DFT results

formula	space group	theory	result
tetragonal palladium indium selenide Pd₈In₂Se	P4/mmm, no. 123	r²SCAN	energy above the convex hull 0.0 meV atom⁻¹; energy of cohesion 4.10 eV/atom; DOS(E_F) 0.29 per eV per atom; unenhanced Sommerfeld coefficient γ 7.6 mJ/(mol K²); ρ_calc 10.75 g/cm3
monoclinic intermetallic Ag₃Ga₂Al₂	C2/m, no. 12	r²SCAN	energy above the convex hull 75 meV atom⁻¹; energy of cohesion 3.03 eV/atom; DOS(E_F) 0.21 per eV per atom; unenhanced Sommerfeld coefficient γ 3.50 mJ/(mol K²); ρ_calc 6.87 g/cm3
orthorhombic intermetallic YRuCu	Cmcm, no. 63	r²SCAN	energy above the convex hull 69 meV atom⁻¹; energy of cohesion 4.99 eV/atom; DOS(E_F) 0.63 per eV per atom; unenhanced Sommerfeld coefficient γ 4.50 mJ/(mol K²); ρ_calc 7.96 g/cm3
tetragonal intermetallic V₅Mo₃	P4/mmm, no. 123	r²SCAN	energy above the convex hull 12 meV atom⁻¹; energy of cohesion 5.13 eV/atom; DOS(E_F) 1.05 per eV per atom; unenhanced Sommerfeld coefficient γ 19.76 mJ/(mol K²); ρ_calc 8.03 g/cm3
trigonal Ca₂Au₂SbP	P3m1, no. 156	r²SCAN	energy above the convex hull 58 meV atom⁻¹; energy of cohesion 3.73 eV/atom; DOS(E_F) 0.07 per eV per atom; unenhanced Sommerfeld coefficient γ 1.08 mJ/(mol K²); ρ_calc 7.46 g/cm3; ΔH_f (incl. SOC) -0.919 eV/atom
tetragonal yttrium ruthenium antimonide YRu₂Sb₂	I4/mmm, no. 139	r²SCAN	energy above the convex hull 180 meV atom⁻¹; energy of cohesion 4.83 eV/atom; DOS(E_F) 0.44 per eV per atom; unenhanced Sommerfeld coefficient γ 5.15 mJ/(mol K²); ρ_calc 8.47 g/cm3; ΔH_f (incl. SOC) -0.460 eV/atom
La9YMg2	P4/mmm	r²SCAN	energy above the convex hull 39 meV atom⁻¹; energy of cohesion 3.59 eV/atom; DOS(E_F) 1.17 per eV per atom; unenhanced Sommerfeld coefficient γ 33.1 mJ/(mol K²); ρ_calc 5.48 g/cm3
orthorhombic intermetallic Ta₂NbWCo₂	Fmm2, no. 42	r²SCAN	energy above the convex hull 74 meV atom⁻¹; energy of cohesion 6.71 eV/atom; DOS(E_F) 0.79 per eV per atom; unenhanced Sommerfeld coefficient γ 11.16 mJ/(mol K²); ρ_calc 13.99 g/cm3; ΔH_f (incl. SOC) -0.089 eV/atom
SrPd2Bi2	P21/m	r²SCAN+rVV10	energy above the convex hull 0.0 meV atom⁻¹; energy of cohesion 3.82 eV/atom; DOS(E_F) 0.41 per eV per atom; unenhanced Sommerfeld coefficient γ 4.85 mJ/(mol K²); ρ_calc 9.50 g/cm3; ΔH_f (incl. SOC) -0.596 eV/atom
hexagonal intermetallic Zr₆NiAl₂	P-62m, no. 189	r²SCAN	energy above the convex hull 6 meV atom⁻¹; energy of cohesion 5.48 eV/atom; DOS(E_F) 1.10 per eV per atom; unenhanced Sommerfeld coefficient γ 23.22 mJ/(mol K²); ρ_calc 6.00 g/cm3
orthorhombic intermetallic Ca₂Au₃	Cmcm, no. 63	r²SCAN	energy above the convex hull 29 meV atom⁻¹; energy of cohesion 3.67 eV/atom; DOS(E_F) 0.37 per eV per atom; unenhanced Sommerfeld coefficient γ 4.35 mJ/(mol K²); ρ_calc 9.29 g/cm3; ΔH_f (incl. SOC) -0.778 eV/atom
tetragonal barium tin iodide Ba₅SnI₄	I4/m, no. 87	r²SCAN+rVV10	energy above the convex hull 0.0 meV atom⁻¹; energy of cohesion 3.57 eV/atom; DOS(E_F) 0.43 per eV per atom; unenhanced Sommerfeld coefficient γ 10.2 mJ/(mol K²); ρ_calc 5.04 g/cm3; ΔH_f (incl. SOC) -1.518 eV/atom
rhombohedral intermetallic Sc₃Ir₄Ga	R-3m, no. 166	r²SCAN	energy above the convex hull 15 meV atom⁻¹; energy of cohesion 6.41 eV/atom; DOS(E_F) 0.02 per eV per atom; unenhanced Sommerfeld coefficient γ 0.40 mJ/(mol K²); ρ_calc 12.81 g/cm3; ΔH_f (incl. SOC) -0.959 eV/atom
monoclinic intermetallic Ba₂Pt₂InSn₃	Cm, no. 8	r²SCAN	energy above the convex hull 9 meV atom⁻¹; energy of cohesion 4.26 eV/atom; DOS(E_F) 0.37 per eV per atom; unenhanced Sommerfeld coefficient γ 6.96 mJ/(mol K²); ρ_calc 8.59 g/cm3; ΔH_f (incl. SOC) -0.795 eV/atom
Ba4PdPt	C2/c	r²SCAN+rVV10	energy above the convex hull 30 meV atom⁻¹; energy of cohesion 3.76 eV/atom; DOS(E_F) 0.51 per eV per atom; unenhanced Sommerfeld coefficient γ 7.14 mJ/(mol K²); ρ_calc 5.37 g/cm3; ΔH_f (incl. SOC) -0.490 eV/atom
hexagonal intermetallic Ce₃MnBi₅	P6₃/mcm, no. 193	r²SCAN+rVV10	energy above the convex hull 25 meV atom⁻¹; energy of cohesion 4.00 eV/atom; DOS(E_F) 0.65 per eV per atom; unenhanced Sommerfeld coefficient γ 13.86 mJ/(mol K²); ρ_calc 9.78 g/cm3; ΔH_f (incl. SOC) -0.763 eV/atom
tetragonal intermetallic Y₃Ni₂Au	P4/mmm, no. 123	r²SCAN	energy above the convex hull 65 meV atom⁻¹; energy of cohesion 4.68 eV/atom; DOS(E_F) 0.67 per eV per atom; unenhanced Sommerfeld coefficient γ 9.48 mJ/(mol K²); ρ_calc 7.86 g/cm3; ΔH_f (incl. SOC) -0.512 eV/atom
hexagonal scandium arsenide Sc₅As₃	P6₃/mcm, no. 193	r²SCAN	energy above the convex hull 11 meV atom⁻¹; energy of cohesion 4.83 eV/atom; DOS(E_F) 0.67 per eV per atom; unenhanced Sommerfeld coefficient γ 12.56 mJ/(mol K²); ρ_calc 4.81 g/cm3
cubic potassium zirconium osmium oxide K₂ZrOsO₆	Fm-3m, no. 225	r²SCAN	energy above the convex hull 0.0 meV atom⁻¹; energy of cohesion 5.48 eV/atom; DOS(E_F) 0.32 per eV per atom; unenhanced Sommerfeld coefficient γ 7.5 mJ/(mol K²); ρ_calc 5.88 g/cm3; ΔH_f (incl. SOC) -2.234 eV/atom
cubic intermetallic RhSn	P2₁3, no. 198	r²SCAN	energy above the convex hull 27 meV atom⁻¹; energy of cohesion 4.81 eV/atom; DOS(E_F) 0.22 per eV per atom; unenhanced Sommerfeld coefficient γ 1.02 mJ/(mol K²); ρ_calc 10.75 g/cm3; ΔH_f (incl. SOC) -0.454 eV/atom
Ti4Rh3Pt2	C2/m	r²SCAN	energy above the convex hull 85 meV atom⁻¹; energy of cohesion 5.99 eV/atom; DOS(E_F) 0.59 per eV per atom; unenhanced Sommerfeld coefficient γ 12.51 mJ/(mol K²); ρ_calc 10.9 g/cm3; ΔH_f (incl. SOC) -0.824 eV/atom
tetragonal intermetallic Pd₃Al₂	I4/mmm, no. 139	r²SCAN	energy above the convex hull 18 meV atom⁻¹; energy of cohesion 4.75 eV/atom; DOS(E_F) 0.30 per eV per atom; unenhanced Sommerfeld coefficient γ 3.50 mJ/(mol K²); ρ_calc 8.67 g/cm3
monoclinic calcium europium copper oxide CaEu₂Cu₂O₆	C2/c, no. 15	r²SCAN+U	energy above the convex hull 36 meV atom⁻¹; DOS(E_F) 0.18 per eV per atom; unenhanced Sommerfeld coefficient γ 4.7 mJ/(mol K²); ρ_calc 6.85 g/cm3
rhombohedral intermetallic SrZn₃Sn₃	R-3m, no. 166	r²SCAN	energy above the convex hull 113 meV atom⁻¹; energy of cohesion 2.47 eV/atom; DOS(E_F) 0.35 per eV per atom; unenhanced Sommerfeld coefficient γ 5.81 mJ/(mol K²); ρ_calc 6.28 g/cm3; ΔH_f (incl. SOC) -0.186 eV/atom